r2SCAN gives K2Li2HfS4 (C2/m) (remark: doubtful) a conduction-band effective mass of 0.55 m_e. PET-OMat-S (machine-learned potential) gives Zn-site Li (8-fold site) in orthorhombic Ca2Ag4Zn3Al (No. 21) (1 in 9) a substitution energy E_sub of -0.1 eV. vdW-DF2 predicts that Sn13C (I-4m2) has an enthalpy of formation of 0.3 eV atom⁻¹. HSE06 gives β-lithium alanate(001) (5.2 Å film) a surface electron affinity of 1.7 eV. r2SCAN+rVV10 predicts that P63/mcm Zr5Si3(0001) on R-3m TlBiS2(0001) has a minimum atom–atom distance between film and substrate of 2.47 angstrom. r2SCAN predicts that monoclinic BaBe(PO4)F (No. 9) has a C44 of 48.4 GPa, a C55 of 34.9 GPa, a C66 of 37.8 GPa, a C15 of -0.9 GPa, a C25 of -0.7 GPa and a C35 of 1.6 GPa. HSE06 gives Sr3BiAs (Pmmn) a calculated direct band gap of 1.25 eV, a calculated energy gap including spin-orbit interaction of 0.88 eV and a calculated minimum vertical band gap in the presence of SOC of 0.96 eV. PBE gives rocksalt sodium fluoride (remark: of the electrons alone, at long wavelengths) a refraction index of 1.36 and a Δn of 0.000. Measurements on it find a refractive index of 1.3258 (NaCl structure, at 589 nm, 298 K). r2SCAN+U gives trigonal Ba3Mn2ScO9 (No. 164) a ħω_p of 1.41 eV, a root mean square (RMS) electron velocity on the Fermi surface of 1.77 ×10⁵ m/s, a λ × ρ_0 of 46.7 ×10⁻¹⁶ Ω m², a plasma frequency along the direction where it is lowest of 1.04 eV, an ω_p,max of 1.57 eV and a product of bulk resistivity and mean free path (ρ_0λ) along the optimal axis of 38.4 ×10⁻¹⁶ Ω m². r2SCAN+rVV10 predicts that Rb3K2AuBi2 (R-3m) has a number of electrons in occupied 4p states per Rb atom of 6.0, a centroid of the occupied Rb 4p PDOS (E_VBM = 0) of -12.54 eV, a number of electrons in occupied 3p states per K atom of 6.0, a centroid of the occupied K 3p PDOS (E_VBM = 0) of -14.92 eV, a number of electrons in occupied 5d states per Au atom of 9.8 and a centroid of the occupied Au 5d PDOS (E_VBM = 0) of -3.71 eV. Boltzmann equation in r2SCAN predicts that hexagonal tungsten dinitride (No. 187) (temperature: 300) has an isotropic average of the lattice thermal conductivity at 300 K at the r2SCAN level of 282.0 W m-1 K-1, a minimum over directions of the lattice thermal conductivity κ_l at 300 K from r2SCAN Boltzmann transport of 268.40 W m-1 K-1, a ratio of κ_L in the most conductive direction to that in the least conductive at 300 K (Boltzmann transport, r²SCAN) of 1.15, an average frequency-normalised phonon linewidth at 300 K (Boltzmann transport, r2SCAN) of 0.10 % and a fraction of the phonon thermal conductivity carried by interband tunneling at 300 K (r2SCAN BTE) of 0.00 %. r2SCAN gives rhombohedral GeSi8C (No. 160) (on the lattice of SnSi8C) (remark: without LO-TO splitting) an ω_max(Γ) of 701 1/cm. r2SCAN+U predicts that cubic LiCo4GaO8 (No. 198) has a calculated direct band gap of 1.16 eV and a calculated energy gap including spin-orbit interaction of 1.16 eV. r2SCAN predicts that Y4Al2O (I4/mmm) has an unscreened free-electron (Drude) plasma energy of 1.62 eV, a lowest bare plasma energy over all polarisations of 1.50 eV, a first (lowest) plasmon energy of 12.34 eV, a −ε′/ε″ (633 nm) of 0.22, a solar absorptance at zero transmittance of 47 % and a VLT (10 nm film) of 35 %. r2SCAN gives orthorhombic Nb4NiC2 (No. 63) a density of states at the Fermi energy of 0.59 per eV per atom. r2SCAN predicts that monoclinic CuMgP2O7 (No. 5) has an energy offset ΔE to the next same-spin valence band of 0.25 eV. r2SCAN gives rhombohedral Mg2SnBi4 (No. 160) a net spin moment of 0.0 μ_B/atom. r2SCAN predicts that G-phase Hf6Co16Si7 has a phonon cut-off frequency ν_max of 456 1/cm, a centroid of the phonon DOS of 237 1/cm, a Debye temperature Θ_D based on the mean phonon frequency ⟨ω⟩ of 455 K, a largest phonon DOS gap of 43 1/cm, a vibrational zero-point energy of 44.1 meV per atom and a specific heat at constant volume at 298 K of 0.290 J/g·K. SevenNet-l3i5 (machine-learned potential) gives hexagonal Ni3Sn (No. 194) (-1.6% biaxial strain in the (10-10) plane) a softest optical mode frequency at q = 0 (negative if unstable) of 79.85 1/cm. r2SCAN+rVV10 gives rhombohedral Ba2SrZn2Ge2 (No. 166) (remark: metallic, and in good metals electrons carry most of the heat) a bulk modulus divided by modulus of rigidity of 2.46, a compressional wave velocity of 3.14 km/s, a transverse sound velocity of 1.61 km/s, an average sound velocity of 1.81 km/s, a Debye temperature (Θ_D) of 170 K and an amorphous limit of the lattice thermal conductivity of 0.35 W m-1 K-1. r2SCAN gives RbBi3O4Cl2 (Amm2) a calculated E_g of 3.0 eV. TM predicts that triclinic InAsSSe3 (No. 1) (remark: doubtful) has a direction-averaged hole mass m_h (harmonic mean) of 0.416 m_e. r2SCAN predicts that tetragonal Sc2Rh5AuB2 (No. 127) has a DOS at the Fermi level (SOC included) of 0.47 per eV per atom.